| Crystal | Symmetry | Functional | Result |
|---|---|---|---|
| GaSi | F-43m | DFT-PBE | unit-cell volume (8 atoms) 185.4 Å³ |
| Gd2Ge2O7 | C2/m | DFT (r2SCAN) | unit-cell volume (Z = 2) 319.9 Å³ |